Calculated properties

At the r²SCAN+rVV10 and r²SCAN level, triclinic Te2O3F2 (P-1, no. 2) shows a phonon frequency ω of the mode with the highest Raman intensity of 686 1/cm, an area percentage of the strongest Raman peak of 20, a scattering efficiency of the strongest Raman-active phonon of 490 ×10⁻⁹ per cm per sr, a Raman scattering efficiency dS/dΩ summed over all modes of 2400 ×10⁻⁹ per cm per sr and an isotropic average of the electronic dielectric tensor of 4.02.